Computed values

compound, space group, method, result
tetragonal CuGeO4Zn, "P4_122, #91", r2SCANh, volume of the unit cell (Z = 4) 287.0 Å³; volume per atom 10.25 Å³
trigonal ordered Sn0.25Ge0.75, "P3m1, #156", DFT (r2SCAN), conventional cell volume 206.4 Å³; number of atoms in the cell 8
rhombohedral N3Ti3Zr, "R3m, #160", DFT (r2SCAN), unit-cell volume (hexagonal axes) 242.3 Å³; number of formula units Z 3; volume per atom 11.54 Å³
tetragonal GaHg3Sr, "I4mm, #107", hybrid DFT (HSE06), cell volume 257.0 Å³; number of atoms in the cell 10; volume per atom 25.70 Å³
B2 MgSc, -, DFT (LDA), cell volume V 43.29 Å³; number of formula units Z 1
hexagonal ditungsten trinitride, "P6_3/mmc, #194", rVV10, unit cell volume 115.2 Å³; number of atoms in the cell 10
orthorhombic PtSSn, "Pca2_1, #29", PET-MAD-S 1.6 (machine-learned potential), volume of the conventional unit cell 234.6 Å³; number of atoms in the cell 12; volume per atom 19.55 Å³
rhombohedral ordered In0.25Ga0.5Al0.25As, "R3m, #160", PET-MAD-S 1.6 (machine-learned potential), unit-cell volume (hexagonal axes) 581.4 Å³; number of atoms in the cell 24
rhombohedral Ce2Ni3Zn14, "R-3m, #166", DFT (r2SCAN), unit cell volume (hexagonal axes) 865.8 Å³; number of formula units Z 3
tetragonal trisodium phosphate, "I-42m, #121", SevenNet-0 (machine-learned potential), unit cell volume 224.6 Å³; number of atoms in the cell 16
cubic cesium lead bromide, -, DFT-PBE, cell volume (5 atoms) 216.6 Å³; volume per atom 43.32 Å³
Pd3Pb3Bi4, P4/m, DFT (r2SCAN), unit cell volume 1050 Å³; number of atoms in the cell 40
tetragonal AlMgPt2, "I4/mmm, #139", DFT-PBEsol, conventional cell volume 117.2 Å³; number of formula units Z 2; volume per atom 14.65 Å³
monoclinic GaInN4Sc2, "Pm, #6", SOGGA, cell volume 108.8 Å³; number of formula units Z 1; volume per atom 13.60 Å³
monoclinic AsBi4BrSe2Te2, "Cm, #8", PET-OMat-S+D3(BJ) (machine-learned potential), unit cell volume (Z = 2) 611.9 Å³; volume per atom 30.60 Å³
orthorhombic FeMn2Si3, "Cmmm, #65", DFT-PBEsol, volume of the unit cell (12 atoms) 157.5 Å³
rhombohedral lithium antimonate, "R-3, #148", SevenNet-l3i5 (machine-learned potential), "unit cell volume (hexagonal axes, 30 atoms) 353.0 Å³"
Ag3VTe4, Pmn21, r2SCAN+rVV10, volume of the conventional unit cell (16 atoms) 481.4 Å³
Sc4Y3N7, Immm, DFT (r2SCAN), cell volume 358.7 Å³; number of atoms in the cell 28
tetragonal AgSnZr, "I4/mmm, #139", MACE-MPA-0 (machine-learned potential), cell volume 258.7 Å³; number of formula units Z 4
rock-salt YbS, Fm-3m, revPBE, conventional cell volume (Z = 4) 180.2 Å³
monoclinic HfI6O3Th2, "Cm, #8", BEEF-vdW, unit cell volume (24 atoms) 704.6 Å³
tetragonal Ba2Cu2LaO8Ta, "P4/mmm, #123", MACE-MPA-0 (machine-learned potential), conventional cell volume 197.5 Å³; number of formula units Z 1
tetragonal NbSe6Sr2Ti, "P4/mmm, #123", SevenNet-0 (machine-learned potential), unit-cell volume 265.9 Å³; number of formula units Z 1